PBEsol gives ScAlN2 (P-4m2) a unit-cell volume (4 atoms) of 49.22 Å³.
r²SCAN predicts that orthorhombic InLa₃Ge₂ (Immm, #71) has a cell volume V (12 atoms) of 347.8 Å³.
PBEsol predicts that monoclinic InAlSc₂N₄ (Cm, #8) has a volume of the conventional unit cell of 173.2 Å³ and a number of atoms in the cell of 16.
r²SCAN gives tetragonal Zn₄Au₈Y (I4/mmm, #139) a unit cell volume of 451.6 Å³ and a number of atoms in the cell of 26.
SevenNet-l3i5 (machine-learned potential) gives cubic HfSe₂ (Fm3̄m, #225) a unit cell volume of 285.1 Å³ and a number of formula units Z of 4.
AM05 gives tetragonal ZnPtMo (P4mm, #99) a cell volume of 86.74 Å³ and a number of formula units Z of 2.
WC predicts that hexagonal BP (P6₃/mmc, #194) has a conventional cell volume of 41.15 Å³ and a number of atoms in the cell of 4.
PET-OMat-S+D3(BJ) (machine-learned potential) predicts that rhombohedral BiSbS₃ (R3m, #160) has a conventional cell volume (hexagonal axes, 15 atoms) of 370.1 Å³.
PBE predicts that orthorhombic AlY₂Si₂ (Immm, #71) has a cell volume of 204.3 Å³ and a number of atoms in the cell of 10.
PET-OMat-S (machine-learned potential) gives trigonal In₃Fe₂ (P3̄m1, #164) a cell volume (Z = 1) of 97.21 Å³.
PET-OMat-S (machine-learned potential) gives rhombohedral In₂Ga₂Co₃ (R3̄m, #166) a conventional cell volume (hexagonal axes, 21 atoms) of 321.6 Å³ and a volume per atom of 15.32 Å³.
r²SCAN gives NiTiMoO6 (Pbcn) a cell volume of 375.1 Å³ and a number of formula units Z of 4.
r²SCAN gives trigonal AlCoLi₂O₄ (P3̄m1, #164) a unit cell volume of 65.44 Å³ and a number of atoms in the cell of 8.
PBEsol gives Ga3AlSb4 (Amm2) a volume of the conventional unit cell (16 atoms) of 459.0 Å³.
r²SCAN predicts that orthorhombic AgCaSrF₅ (Cmcm, #63) has a unit cell volume of 2333 Å³ and a number of atoms in the cell of 160.
r2SCAN+rVV10 gives monoclinic CuZnO₃H₃Cl (P2₁/m, #11) a unit cell volume of 195.7 Å³ and a number of atoms in the cell of 18.
PBEsol predicts that cubic ZnSe has a unit cell volume (Z = 4) of 179.2 Å³.
r²SCAN predicts that cubic V₇MgO₈ (Fm3̄m, #225) has a unit cell volume (Z = 4) of 629.1 Å³.
PBEsol predicts that layered perovskite Sr2MoO4 (I4/mmm) has a volume of the unit cell (Z = 2) of 193.4 Å³.
GFN1-xTB (tight binding) predicts that orthorhombic BN (Fmm2, #42) has a unit cell volume of 74.29 Å³, a number of atoms in the cell of 8 and a volume per atom of 9.286 Å³.
PET-OMAD-S (machine-learned potential) gives NaI (Fm-3m) a unit cell volume of 263.3 Å³ and a number of formula units Z of 4.
r²SCAN gives rhombohedral Na₆BaSb (R3̄m, #166) a cell volume V (hexagonal axes, Z = 3) of 896.7 Å³ and a volume per atom of 37.36 Å³.
WC predicts that orthorhombic CaCs₂I₃Cl (Immm, #71) has a unit cell volume of 620.2 Å³ and a number of formula units Z of 2.
HISS gives tetragonal GaIn₄Pt (P4/mmm, #123) a volume of the unit cell of 136.4 Å³ and a number of formula units Z of 1.